Computed values

MgCuAgAu (space group P4/nmm, No. 129) | r2SCAN meta-GGA | mean Bader basin volume (Mg) 5.7 Å³ | mean Bader basin volume (Cu) 14.7 Å³ | mean Bader basin volume (Ag) 19.4 Å³ | mean Bader basin volume (Au) 23.8 Å³
Cs4Sb2O5 (space group Cm) | r2SCAN+rVV10 shifted to the HSE06 gap | refractive index at long wavelengths 1.83 | electronic permittivity 3.35 | refractive index at 589 nm 1.89 | birefringence at long wavelengths 0.056 | birefringence at 589 nm 0.068 | Abbe number 20
Sr3AcMn2O8 (space group Amm2) | r2SCAN+U | vibrational free energy (50 K) 53 meV/atom | vibrational free energy (100 K) 51 meV/atom | vibrational free energy (200 K) 40 meV/atom | vibrational free energy (298 K) 20 meV/atom | vibrational free energy (600 K) -79 meV/atom | vibrational free energy (1000 K) -267 meV/atom
GdTbAg2Te4 (space group Cmm2) | r2SCAN+rVV10 | volume 30 Å³ per atom
CaTeO3 (space group Pnma) | r2SCAN meta-GGA | energy above hull 31 meV/atom | cohesive energy 4.68 eV/atom | density 4.74 g/cm³ | formation energy with spin-orbit coupling -2.093 eV/atom [measured: CaTeO3 (phase not stated): formation enthalpy -1123 kJ/mol]
ZrTiCSb (space group P-6m2, No. 187) | r2SCAN meta-GGA | unscreened plasma energy of free electrons 4.61 eV | least unscreened plasma energy over polarisations 3.30 eV | lowest plasmon 18.72 eV | plasmonic quality −ε1/ε2 at 633 nm 0.13 | sunlight absorbed by an opaque piece 43 % | daylight through a 10 nm film 29 %
tetradymite-type Bi2TeSe2, positive charge carriers (holes) | HSE06 + spin-orbit coupling | Seebeck coefficient at 900 K (doping 1e+20 per cm³) 274 μV/K | Seebeck coefficient at 900 K (doping 1e+21 per cm³) 156 μV/K
CuC6H8O4·2H2O (space group P-1) | r2SCAN+rVV10 | bulk over shear modulus 2.25 | longitudinal sound speed 5.15 km/s | transverse sound speed 2.72 km/s | mean sound speed 3.04 km/s | Debye temperature 454 K | minimum lattice thermal conductivity 1.5 W/(m K)
Ti2Cd (space group I4/mmm, No. 139) | r2SCAN meta-GGA | field gradient Vzz (Ti) -1.07 ×10²¹ V/m² | field gradient's asymmetry (Ti) 0.00 | quadrupole coupling size (Ti) 6.37 MHz | highest NQR line (Ti) 1.36 MHz | field gradient Vzz (Cd) -12.1 ×10²¹ V/m² | field gradient's asymmetry (Cd) 0.00
Pb4Eu3BiO14 (space group R-3m, No. 166) | r2SCAN meta-GGA | other spins edge below the valence band top 0.28 eV | other spins edge above the conduction band bottom 1.28 eV
Pd5AgTe (space group P4/mmm, No. 123) | r2SCAN meta-GGA | states at the Fermi level 0.38 per eV per atom
C2H7CeO8S (space group P-1, No. 2) | HSE06 hybrid DFT | theoretical least direct gap 4.53 eV
NdPd2O4 (space group I41/a, No. 88) | r2SCAN meta-GGA | bulk modulus 162 GPa
Ag(111) on Si3N4(0001) (β-silicon nitride structure) | r2SCAN+rVV10 (remark: this method failed its lab check) | work of separation 0.96 J/m² | work of adhesion (at most twice the metal's surface energy) 0.96 J/m² | contact angle 103 degrees
Tb2PtAl6Si4 (space group R-3m, No. 166) | r2SCAN meta-GGA | mean interband ε2 from 800 to 2500 nm 18
PtIr2Cu3 (space group P-6m2, No. 187), +2.25% (0001) biaxial strain, out-of-plane dimension fixed | rev-vdW-DF2 | theoretical band gap 0.0 eV